Calculated properties

When Rb2Na3TaO5 (space group C2/c, No. 15) (temperature: 300) is calculated with Boltzmann equation in PET-MAD, on a structure that the potential relaxed and DFT didn't, the mean lattice thermal conductivity at 300 K by the Boltzmann equation in a learned potential is 1.29 W/(m K), the lattice thermal conductivity in its best direction at 300 K by the Boltzmann equation in a learned potential is 1.63 W/(m K), the lattice thermal conductivity in its worst direction at 300 K by the Boltzmann equation in a learned potential is 1.00 W/(m K), the ratio of the best direction's lattice thermal conductivity to the worst's at 300 K by the Boltzmann equation in a learned potential is 1.63, the mean lattice thermal conductivity with one isotope of each element at 300 K by the Boltzmann equation in a learned potential is 1.29 W/(m K) and the mean width of the phonons, as a share of their frequency, at 300 K by the Boltzmann equation in a learned potential is 4.1 %. When EuTa2O6 (space group P4/mmm, No. 123) is calculated with r2SCAN meta-GGA, the bulk modulus is 219 GPa. When NbS2 (space group P-3m1, No. 164) (on the lattice of PtS2) is calculated with DFT-LDA, the density of states within about 0.2 eV of the Fermi level is 0.901 states/eV per atom, the mean Fermi velocity is 3.182 10⁵ m/s, the elastic constant C11 is 135.5 GPa, the elastic constant C12 is 64.81 GPa, the elastic constant C13 is 169.5 GPa and the elastic constant C33 is 197.9 GPa. When Na2SrSnSe4 (space group Fmm2, No. 42) is calculated with a learned potential, harmonic, on a structure that the potential relaxed and DFT didn't, the lowest optical phonon at Γ (negative if imaginary) by a learned potential is 55 cm⁻¹, the highest phonon at Γ without the LO shift by a learned potential is 247 cm⁻¹, the lowest phonon among the waves that double the cell (negative if imaginary) by a learned potential is -13 cm⁻¹, the most imaginary phonon (negative, or 0 if there is none) by a learned potential is -13 cm⁻¹ and the top of the phonon spectrum by a learned potential is 266 cm⁻¹. When PtSnO2 (space group R-3m, No. 166) (on the lattice of PtCoO2) is calculated with DFT (PBE), the density of states within about 0.2 eV of the Fermi level is 0.321 states/eV per atom. We ran DFT-LDA on PdSb5 (space group P-3m1, No. 164) and found that its net magnetic moment is 0.00 μB/atom. When MnB3 (space group C2/m, No. 12) is calculated with r2SCAN meta-GGA, the formation energy is -0.24 eV/atom. We ran r2SCAN meta-GGA on beta-PdZn (space group P4/mmm, No. 123) and found that its width of the hyperbolic range of photon energy is 0.00 eV, its chroma C* is 8, its lightness L* is 80, its redness a* is 1, its yellowness b* is 8 and its least plasma energy over polarisations is 6.38 eV. When HgBe2P2 (space group P-3m1) is calculated with optB88-vdW, the calculated band gap is 0.00 eV. We ran SevenNet-0+D3(BJ) (machine-learned potential) on Sr2NH (space group R-3m, No. 166) (-1.2% uniaxial strain along [11-20]) and found that its energy relative to the unstrained cell is 0.619 meV/atom and its uniaxial stress, positive in tension is -0.877 GPa. When Ca2BeSiS (space group R-3m, No. 166) is calculated with r2SCAN meta-GGA, the density is 2.41 g/cm³, the energy above competing phases is 24 meV/atom, the cohesive energy is 4.33 eV/atom and the states at Fermi level is 0.10 per eV per atom. We ran r2SCAN meta-GGA on Co2P (space group Fm-3m, No. 225) and found that its calculated band gap is 0.00 eV.